DFT results

Br$_{4}$GeMg (space group C2/m) by r²SCAN+rVV10 -> volume of the unit cell 335.4 Å³, number of formula units Z 2, volume per atom 27.95 Å³
CaLa2Ir (space group R3m) by PET-OMat-S (machine-learned potential) -> unit-cell volume (hexagonal axes, 12 atoms) 448.9 Å³
AgB$_{2}$H$_{8}$K (space group P3m1) by PET-OMAD-S (machine-learned potential) -> volume of the unit cell (12 atoms) 153.4 Å³
InNPr$_{3}$ (space group Pm$\bar{3}$m) by DFT (PBEsol) -> unit cell volume 114.2 Å³, number of atoms in the cell 5, volume per atom 22.83 Å³
Pr2Co2Si2I (space group No. 15) by r2SCAN meta-GGA -> unit cell volume (Z = 4) 634.5 Å³
AgInGa4S4Se4 (space group P-42m) by HSE06 hybrid DFT -> conventional cell volume (14 atoms) 343.3 Å³
Co$_{2}$IrLa (space group C2/m) by vdW-DF-cx -> conventional cell volume (8 atoms) 142.8 Å³, volume per atom 17.85 Å³
HfMo$_{3}$N$_{4}$ (space group P$\bar{3}$m1) by PET-MAD-S 1.6 (machine-learned potential) -> cell volume 83.71 Å³, number of atoms in the cell 8, volume per atom 10.46 Å³